Calculated properties

compound & space group & method & electron effective mass [electron masses] \\
\hline
cubic MnO$_6$Ra$_2$W & Fm$\bar{3}$m & r²SCAN+U & 1.50 \\
Ag2Cr2O7 & P-1 & DFT-r2SCAN & 5.10 \\
Mg3InN3 & P63/mmc & DFT-HSE06 & 0.75 \\
Dion–Jacobson RbPrNb$_{2}$O$_{7}$ & Imma & DFT-r2SCAN & 0.63 \\